Crystal	Symmetry	Theory	Result
CdAl2S2O2	No. 74	MACE-MPA-0 (machine-learned potential)	cell volume V 405.8 Å³; number of formula units Z 4; volume per atom 14.49 Å³
intermetallic CaPdMg6	No. 123	GGA-PBEsol	unit-cell volume 199.7 Å³; number of atoms in the cell 8